Compound, Space group, Theory, Remark, Result
trigonal Pb4Si3C, P3m1, PET-OMAD-S (machine-learned potential), -, cell volume V (8 atoms) 213.9 Å³
orthorhombic WHfO4, Cmmm, PET-OMat-S (machine-learned potential), doubtful: it relaxed to a cell whose proportions differ from the given one's by over 8%, cell volume V (Z = 2) 150.8 Å³
tetragonal SmCo2B2, I4/mmm, DFT (PBEsol), -, cell volume V 122.1 Å³; number of atoms in the cell 10; volume per atom 12.21 Å³
trigonal PtTeSe, P-3m1, r2SCAN+rVV10, -, cell volume V 276.7 Å³; number of atoms in the cell 12; volume per atom 23.06 Å³
orthorhombic AgBiPtTe3, Pnma, r2SCAN+rVV10, -, cell volume V 653.3 Å³; number of formula units Z 4; volume per atom 27.22 Å³
trigonal Tl4Al4P4Sb3As, P3m1, DFT (PBEsol), -, cell volume V 429.7 Å³; number of formula units Z 1
rhombohedral La2Pd5Au12, R-3m, r2SCAN meta-GGA, -, cell volume V (hexagonal axes) 1083 Å³; number of formula units Z 3
tetragonal K2Cu4Fe2S5, I4/mmm, DFT (PBEsol), -, cell volume V 429.8 Å³; number of atoms in the cell 26
monoclinic MgZn2Te3, Cc, r2SCAN meta-GGA, -, cell volume V (Z = 4) 726.3 Å³
cubic Co4AlSi3, Im-3m, r2SCAN meta-GGA, -, cell volume V 169.8 Å³; number of formula units Z 2
CuAu7Ag2, C2, BEEF-vdW, -, cell volume V (20 atoms) 360.6 Å³; volume per atom 18.03 Å³
lakargiite (CaZrO3), -, rigid-ion Morse (force field), -, cell volume V 258.4 Å³; number of formula units Z 4